DFT results

Within r²SCAN+rVV10, In2VTe4 (P-3m1) is found to have a total magnetic moment per atom of 0.0 μB/atom.

Ag2ZnGeS4 (Pmn21) was studied in DFT (r2SCAN), where its bandgap pressure coefficient α_P equals 43.5 meV/GPa, its calculated bandgap volume deformation potential α_V equals -2.77 eV, its calculated direct-gap volume deformation potential a_V equals -2.77 eV and its inverse volume compressibility equals 63.6 GPa.